r2SCAN with spin-orbit coupling, self-consistent gives orthorhombic FeIrGa [Pnma] a self-consistent anisotropy constant K in r2SCAN of 5.80 MJ/m³ and a self-consistent anisotropy energy per magnetic atom in r2SCAN of 1.464 meV.